First-principles data

We ran r2SCAN with HSE06 band edges on orthorhombic perovskite LaGaO3 and found that its p-type pinning level above the valence band edge is 1.09 eV and its n-type Fermi-level limit below the conduction band edge is 1.11 eV.